DFT results

r²SCAN+rVV10 predicts that NiPtS4 (space group C2/m, No. 12) has an ε″ (interband, 3 eV) of 14 and an ε″ (interband, 5 eV) of 5.2.
HSE06 predicts that Ba4MgSi2N6 (space group Fddd) has a calculated E_g^dir of 2.71 eV.
r²SCAN+DMFT at 600 K with a fixed double counting predicts that AlFe2Ir4Mg (space group P4/mmm, No. 123) (double counting: fixed, kelvin: 600) has a share of the density of states projected onto magnetic ions at the poorer gap edge in dynamical mean-field theory (0 if there is no gap or a wide band sets it) of 0.00 %.
r²SCAN+rVV10 gives P-3m1 Mg3Sb2(0001) on top of P6322 BaAl2O4(0001) an interfacial work of separation of 1.71 J m⁻², a shortest distance across the interface of 2.09 angstrom and an interface dipole of 1.17 eV.
r²SCAN with spin–orbit coupling predicts that electrons in Rb2MgH4 (space group Pnma) has a Seebeck coefficient S at T = 300 K and doping concentration 1e+18 cm⁻³ of -580 uV/K, a Seebeck coefficient S at T = 300 K and doping concentration 1e+19 cm⁻³ of -383 uV/K, a Seebeck coefficient S at T = 300 K and doping concentration 1e+20 cm⁻³ of -191 uV/K and a Seebeck coefficient S at T = 300 K and doping concentration 1e+21 cm⁻³ of -34 uV/K.
r²SCAN+rVV10 predicts that Pm-3m ZrRu(110) on top of I41/amd HfSiO4(101) (remark: this method failed a lab check: work of separation) has an interfacial work of separation of 1.94 J m⁻².
r²SCAN with spin–orbit coupling predicts that mobile holes (h⁺) in monoclinic metaboric acid (BHO2) (remark: The holes are so heavy that they may hop rather than move in bands, which the calculation assumes) has a Seebeck coefficient S at T = 900 K and doping concentration 1e+18 cm⁻³ of 883 uV/K, a Seebeck coefficient S at T = 900 K and doping concentration 1e+19 cm⁻³ of 685 uV/K, a Seebeck coefficient S at T = 900 K and doping concentration 1e+20 cm⁻³ of 487 uV/K and a Seebeck coefficient S at T = 900 K and doping concentration 1e+21 cm⁻³ of 289 uV/K.
HSE06 predicts that a Si-on-Ge substitution (SiGe) in Ge2PdYZn (space group I-4m2, No. 119) (1 in 10) has an electronic DOS in a window of about ±0.4 eV centered on the Fermi energy of 0.177 states/eV per atom.